Computed values

[HSE06 + spin-orbit coupling] BiSbTe3 (R3m): conduction-band effective mass = 0.15 m₀
[r²SCAN] ZrGeO4 (I41/a): average QTAIM charge of Zr = 2.74 e, average QTAIM charge of Ge = 2.52 e, average QTAIM charge of O = -1.32 e
[r²SCAN+rVV10] Tl2PbSnCl6 (P21/c): average QTAIM charge of Tl = 0.76 e, average QTAIM charge of Pb = 1.32 e, average QTAIM charge of Sn = 1.36 e, average QTAIM charge of Cl = -0.70 e
[r²SCAN+U+rVV10] CdNi2Cl6 (P-31m): conduction-band effective mass = 49.00 m₀